Computed values

Q: What does r2SCAN give for W16Nb4Ta14CsS4 (No. 123)?
A: The cell volume (39 atoms) is 704.7 Å³ and the volume per atom is 18.07 Å³.